DFT results

When BaSr₂NiS₂O₂ (P1) is calculated with PBEsol, the average S nearest-neighbor distance is 2.486 Å.